TlCu4S3 (P4/mmm); DFT-r2SCAN; formation energy: -0.3 eV per atom
B2 LaCd, at a pressure of 2 GPa; DFT-PBEsol; density of states within about 0.2 eV of the Fermi level: 1.233 states/eV per atom; mean Fermi velocity: 3.504 10⁵ m/s; shear modulus (Hill average): 18.67 GPa; Young's modulus (Hill average): 50.64 GPa; elastic constant C11: 65.87 GPa; elastic constant C12: 55.20 GPa
Ca in a 100 nm thick Ga21In15N36 layer doped to 3 × 10¹⁶ cm⁻³; VASP (PBE+U); level above the valence edge: 0.4558 eV; log10 of the dark current: -26.6 A/cm²
Te2S7 (C2); r2SCAN+rVV10 (remark: the crystal is unstable); energy given off on taking up O2: 3.72 eV per molecule
KAgBi2S4 (Cmc21); DFT-HSE06; theoretical band gap: 1.7 eV
TiPdGe (F-43m), at 5 GPa; HSE03; theoretical smallest direct gap: 1.941 eV
B35 FeGe, sheared by +3.6% between the [0001] and [1-100] axes; DFT-PBE; net magnetic moment: 0.7 μB per atom [experiment: unstrained FeGe (B20, P213): saturation moment per atom 0.5 μB (bulk, field-saturated helimagnet)]
Ir2CuAl (P3m1); DFT-PBEsol; density of states within about 0.2 eV of the Fermi level: 0.808 states/eV per atom; mean Fermi velocity: 2.852 10⁵ m/s; shear modulus (Hill average): 120.4 GPa; Young's modulus (Hill average): 309.5 GPa; elastic constant C11: 436.4 GPa; elastic constant C12: 154.1 GPa